We ran r2SCAN on La4Ag (space group #87) and found that its unit cell volume (10 atoms) is 342.0 Å³.

When Sr2ScNbO6 (space group #25) is calculated with MACE-MPA-0 (machine-learned potential), the volume of the conventional unit cell is 139.4 Å³ and the number of formula units Z is 1.

When In2GaAl3Se3S3 (space group #157) is calculated with rVV10, the unit-cell volume (Z = 1) is 305.4 Å³.

We ran PBE0 on ferroelectric orthorhombic zirconia and found that its unit cell volume is 135.5 Å³ and its number of formula units Z is 4.

When Sc4YInN6 (space group Pm) is calculated with r2SCAN, the unit cell volume (Z = 1) is 145.7 Å³.

When LaPdBi (space group #216) is calculated with r2SCAN+rVV10, the conventional cell volume (12 atoms) is 326.9 Å³.

When Cd3SiO (space group #221) is calculated with r2SCAN, the unit-cell volume is 94.71 Å³ and the number of formula units Z is 1.

When Ba3Al2O5Cl2 (space group #199) is calculated with r2SCAN, the volume of the unit cell is 926.4 Å³ and the number of formula units Z is 4.

When BaZrTi2O7 (space group #5) is calculated with revTPSS, the unit cell volume (22 atoms) is 341.6 Å³.

We ran r2SCAN+rVV10 on AgBiTe2 (space group R-3m) and found that its conventional cell volume (hexagonal axes) is 348.4 Å³ and its number of atoms in the cell is 12.

When ScLiS2 (space group #160) is calculated with r2SCAN, the volume of the conventional unit cell (hexagonal axes) is 238.0 Å³, the number of formula units Z is 3 and the volume per atom is 19.84 Å³.

We ran r2SCAN+rVV10 on BSeBr (space group #62) and found that its unit cell volume is 308.8 Å³, its number of formula units Z is 4 and its volume per atom is 25.73 Å³.

When ilmenite-type lithium niobate is calculated with MACE-MPA-0 (machine-learned potential), the unit-cell volume (hexagonal axes, Z = 6) is 352.4 Å³.

We ran EAM (force field) on TiAgAl2 (space group #225) and found that its unit cell volume (Z = 4) is 289.6 Å³.

When Ge3Si6C (space group Cm) is calculated with PBEsol, the volume of the unit cell (20 atoms) is 373.6 Å³.

We ran r2SCAN on BaMg2N2 (space group #139) and found that its unit cell volume (10 atoms) is 158.0 Å³.

When Ag12Sn3Sb (space group #25) is calculated with PBEsol, the volume of the unit cell (16 atoms) is 292.2 Å³.

We ran r2SCAN on RhPdCu2ZnAl3 (space group #129) and found that its unit-cell volume (16 atoms) is 211.2 Å³.

When KAlSeTe (space group #9) is calculated with PBEsol, the conventional cell volume (Z = 4) is 507.6 Å³ and the volume per atom is 31.73 Å³.

When MgPbSSe (space group #160) is calculated with PBEsol, the volume of the conventional unit cell (hexagonal axes) is 274.3 Å³ and the number of formula units Z is 3.

We ran HSE06 on Al2AsSb (space group #115) and found that its conventional cell volume is 103.9 Å³, its number of formula units Z is 1 and its volume per atom is 25.98 Å³.

We ran HSE06+D3 on C6H4BrNO (space group #4) and found that its unit cell volume is 330.0 Å³ and its number of atoms in the cell is 26.

When ScGa2AlN4 (space group #10) is calculated with PBEsol, the cell volume V is 77.03 Å³ and the number of formula units Z is 1.

We ran TM on Sc2HfN2 (space group #71) and found that its unit-cell volume is 138.9 Å³ and its number of formula units Z is 2.